triclinic CoAu₂(CN)₈·8H₂O [#2] was studied in r²SCAN+rVV10, where its electron mass (along [101]) equals 9.1 m_e.

Within r²SCAN, CsK2CuO2 [I4/mmm] is found to have an electron mass (in the ab plane) of 0.61 m_e and an electron mass (along c) of 21 m_e.

Within r²SCAN+rVV10, monoclinic C₇H₅BrN₂ [#14] is found to have an electron mass (at 23° from [10−1]) of 3.0 m_e, an electron mass (at 2° from [101]) of 4.3 m_e and an electron mass (along b) of 7.0 m_e.

Within r²SCAN, orthorhombic RhScO₃ [#63] is found to have an electron mass (along a) of 0.77 m_e, an electron mass (along b) of 1.1 m_e and an electron mass (along c) of 2.4 m_e.

orthorhombic CaGe₂S₄ [#62] was studied in r²SCAN, where its electron mass (along c) equals 0.47 m_e, its electron mass (along b) equals 0.81 m_e and its electron mass (along a) equals 1.3 m_e.

Within r²SCAN+rVV10, monoclinic Cs₆Br₂Cl₃F [#12] is found to have an electron mass (along b) of 0.41 m_e, an electron mass (at 6° from the normal to the ab plane) of 0.42 m_e and an electron mass (at 6° from a) of 0.44 m_e.

monoclinic NaAgC₂N₂ [#15] was studied in r²SCAN, where its electron mass (along b) equals 0.48 m_e, its electron mass (along a) equals 0.48 m_e and its electron mass (normal to the ab plane) equals 2.6 m_e.

Within r²SCAN, orthorhombic ZnMgLa₂S₅ [#36] is found to have an electron mass (along a) of 0.52 m_e, an electron mass (along c) of 0.65 m_e and an electron mass (along b) of 1.5 m_e.

Within r²SCAN, β-trisilicon tetranitride is found to have an electron mass (in the ab plane) of 1.5 m_e and an electron mass (along c) of 0.22 m_e. As measured, Si3N4 (amorphous) has an electron mass of 0.5 m_e (film, approximate value).

monoclinic BiHF₁₀B₂ [#11] was studied in r²SCAN+rVV10, where its electron mass (along b) equals 1.2 m_e, its electron mass (along [101]) equals 7.8 m_e and its electron mass (at 15° from [10−1]) equals 40 m_e.

Within r²SCAN+U, tetragonal SnMnCs₂O₄ [#82] is found to have an electron mass (in the ab plane) of 0.42 m_e and an electron mass (along c) of 0.40 m_e.

monoclinic AuHoO₃ [#11] was studied in r²SCAN, where its electron mass (along b) equals 0.89 m_e, its electron mass (at 11° from [10−1]) equals 0.95 m_e and its electron mass (at 20° from the normal to the bc plane) equals 2.3 m_e.

Within r²SCAN, monoclinic CuPb₃Ge₅O₁₄ [#15] is found to have an electron mass (at 5° from c) of 15 m_e, an electron mass (at 5° from the normal to the bc plane) of 20 m_e and an electron mass (along b) of 31 m_e.

Within r²SCAN+rVV10, trigonal RhKRbCl₆ [#149] is found to have an electron mass (in the ab plane) of 12 m_e and an electron mass (along c) of 21 m_e.

Within r²SCAN, RbKAu2F8 [I-4] is found to have an electron mass (in the ab plane) of 6.4 m_e.

Within r²SCAN, monoclinic Pb₃Cu₃P₄O₁₆ [#15] is found to have an electron mass (along b) of 23 m_e and an electron mass (at 7° from c) of 27 m_e.